Calculated properties

tetragonal CuHS (P4/nmm); r2SCAN+D4; formation energy from the elements: -0.1 eV per atom
orthorhombic CuWO₂(AsO₄) (Pnma); r²SCAN; V/N: 14 Å^3/atom
RbN3 (P4/mmm), -1.5% biaxial strain in the (100) plane; r²SCAN; strain energy: 2.050 meV per atom; avg. in-plane stress (+ = tension): -0.923 GPa
tetragonal Ti₂RuAl (P4/mmm), cell parameters taken from Ti₂RuCu; GGA-PBE; mean density of states in a window of roughly ±0.2 eV centred on EF: 0.922 states/eV per atom; mean Fermi speed: 2.244 10⁵ m/s
nickeline (NiAs) (P63/mmc), +2% biaxial strain in the (0001) plane, other dimensions held; LDA; mean density of states in a window of roughly ±0.2 eV centred on EF: 0.608 states/eV per atom; strain energy: 11.57 meV per atom; avg. in-plane stress (+ = tension): 6.617 GPa
rhombohedral Pd₄Pt₃Cu₄ (R3̄m); r²SCAN; volumetric mass density: 13.70 g cm⁻³; formation energy ΔEcp relative to the most competing phases: 19 meV per atom; energy of cohesion: 4.56 eV per atom; DOS(EF): 0.69 per eV per atom
orthorhombic CaPdSn₂ (Cmcm); r²SCAN; width of the photon-energy range with indefinite permittivity: 0.00 eV; CIELAB chroma: 1; CIELAB lightness: 77; a*: -1; CIE b*: -1; minimum plasma frequency over polarization directions: 4.50 eV
monoclinic Na₂Y(CO₃)₂(OH) (C2/c); r²SCAN; calculated bandgap: 5.4 eV
rock-salt BaO (Fm-3m), at 1.5 GPa; LDA; Voigt–Reuss–Hill shear modulus: 41.73 GPa; Hill-averaged Young's modulus: 108.9 GPa; C11: 170.4 GPa; C12: 54.56 GPa; C44: 33.43 GPa [observed: BaO (Fm-3m) at ambient pressure: C11 = 125.7 GPa (single crystal, 293 K, ultrasonic), C12 = 50 GPa; BaO (cubic, Fm-3m) at ambient pressure: C44 = 34.4 GPa (single crystal, 298 K); BaO (rock salt, Fm-3m) at ambient pressure: shear modulus = 35.55 GPa (single crystal, 298 K, Hill average from single-crystal constants, ultrasonic pulse)]
rhombohedral MgCuGe₂O₆ (R3), external pressure of 6 GPa; GGA-PBEsol; lattice parameter a: 4.917 angstrom; unit-cell edge length c: 13.61 angstrom; volumetric mass density: 5.755 g cm⁻³; ⟨dNN⟩: 1.886 angstrom; avg. NN distance at the Cu site (3 neighbors): 1.992 angstrom
antifluorite potassium sulphide, uniaxial strain ∥ [111]: +1%; GGA-PBEsol; lattice parameter a: 7.353 angstrom; volumetric mass density: 1.842 g cm⁻³; ⟨dNN⟩: 3.178 angstrom; shortest K–X distance (X in the first shell): 3.178 angstrom; longest K–neighbour distance in the first coordination sphere: 3.203 angstrom; strain averaged over the two transverse directions: -0.303 % [observed: unstrained K2S (Fm-3m): density = 1805 kg/m³ (287 K); unstrained K2S (fluorite, Fm-3m): a = 7.39 Å (X-ray diffraction)]
tetragonal Ti₂NbCN₂ (I4/mmm); GGA-PBEsol; volumetric mass density: 6.370 g cm⁻³; ⟨dNN⟩: 2.112 angstrom; lattice parameter a: 3.046 angstrom; unit-cell edge length c: 12.85 angstrom; avg. NN distance at the Nb site (6 neighbors): 2.166 angstrom
Be3B8 (P-43m), no spin; GGA-PBE; volumetric mass density: 2.47 g cm⁻³; energy of cohesion: 5.52 eV per atom; DOS(EF): 0.22 per eV per atom
triclinic NHCl (P1̄); r2SCAN+rVV10; volumetric mass density: 1.70 g cm⁻³; formation energy ΔEcp relative to the most competing phases: 391 meV per atom; energy of cohesion: 2.86 eV per atom
rhombohedral BGaP₂ (R3m); r²SCAN; directional harmonic mean hole mass ⟨1/mh*⟩⁻¹: 0.260 m0; Voigt–Reuss–Hill shear modulus: 84.78 GPa; Hill-averaged Young's modulus: 203.6 GPa; C11: 217.4 GPa; C12: 51.45 GPa
clinopyroxene MgFeSi₂O₆ (C2/c); r2SCAN+U; total magnetic moment per atom: 0.0 μB/atom